{"formula": "HoCu4Ag", "sg": "F-43m, No. 216", "case": "(1 1 0) surface, terminated by a half layer of Cu over HoCu2Ag", "xc": "r²SCAN", "half the trace of the surface stress tensor (tensile positive) [N/m]": 1.0}
{"formula": "SmSbTe", "sg": "P4/nmm", "case": "(100) surface, ending in half a plane of SmSbTe over SmSbTe", "xc": "r2SCAN+rVV10", "half the trace of the surface stress tensor (tensile positive) [N/m]": 0.9}
{"formula": "Cr2Al", "sg": "I4/mmm, No. 139", "case": "(1 1 0) surface, terminated by Cr2Al over Cr2Al", "xc": "r²SCAN", "half the trace of the surface stress tensor (tensile positive) [N/m]": -0.9}
{"formula": "LaRu2B2", "sg": "Fddd", "case": "(010) surface, ending in B over LaRu2", "xc": "r²SCAN", "half the trace of the surface stress tensor (tensile positive) [N/m]": 2.8}
{"formula": "Ta4VMn5", "sg": "P4/mmm, No. 123", "case": "(1 1 0) surface, terminated by Ta4VMn5 over Ta4VMn5", "xc": "r²SCAN", "half the trace of the surface stress tensor (tensile positive) [N/m]": 1.9}
{"formula": "Au3SnP7", "sg": "P21/m, No. 11", "case": "(1 0 0) surface, terminated by Au2Sn over 2 P", "xc": "r²SCAN", "half the trace of the surface stress tensor (tensile positive) [N/m]": 0.3}
{"formula": "B1 HoSe", "case": "(1 1 1) surface, terminated by a half layer of Se over Ho", "xc": "r²SCAN", "half the trace of the surface stress tensor (tensile positive) [N/m]": 1.5}
{"formula": "MgZnRhO4", "sg": "Imma, No. 74", "case": "(0 1 1) surface, terminated by a half layer of Rh over Zn", "xc": "r²SCAN", "half the trace of the surface stress tensor (tensile positive) [N/m]": -1.9}